r2SCAN+rVV10 gives Cs3W5S10F3 (C2) a theoretical density of 6.32 g cm⁻³, a signed distance to the hull of all other phases (positive above) of 36 meV atom⁻¹ and a cohesion energy of 5.15 eV per atom.
r2SCAN gives Li₈Ga₃ (R3̄m) a theoretical density of 2.54 g cm⁻³, a signed distance to the hull of all other phases (positive above) of 17 meV atom⁻¹, a cohesion energy of 2.17 eV per atom and a N(EF) of 0.36 per eV per atom.
r2SCAN gives CsCu2Br3 (Cmcm) a theoretical density of 4.71 g cm⁻³, a signed distance to the hull of all other phases (positive above) of -17 meV atom⁻¹ and a cohesion energy of 3.02 eV per atom.
r2SCAN predicts that Cs₂CP₂ (C2/m) has a theoretical density of 2.98 g cm⁻³, a signed distance to the hull of all other phases (positive above) of 164 meV atom⁻¹ and a cohesion energy of 3.44 eV per atom.